Calculated properties

According to DFT-r2SCAN, Ti$_{3}$Ru$_{4}$Zn in P4/mmm, No. 123 has a shear modulus G of 105 GPa, a modulus of elasticity of 271 GPa, a Poisson's ratio of 0.30, a density ρ of 9.00 g/cm3, a bulk modulus −V(∂P/∂V) of 221 GPa and an elastic anisotropy index Aᵁ of 0.18. According to r²SCAN+U, GaTiV2O6 in R3 has a mean net atomic charge of Ga from Bader analysis of 1.99 e, a mean net atomic charge of Ti from Bader analysis of 2.30 e, a mean net atomic charge of V from Bader analysis of 1.80 e and a mean net atomic charge of O from Bader analysis of -1.32 e. According to mBEEF, Li3PdGa3Sn2 in P-62m (remark: doubtful: it includes the strain energy of another functional's geometry) has a formation energy of -0.44 eV per atom. According to DFT-PBEsol, Fe$_{5}$B$_{2}$P in I4/mcm, No. 140 has a current-weighted average electron MFP ⟨ℓ⟩ at 300 K of 2.9 nm and a current spin polarization (majority spin positive) of 23 %.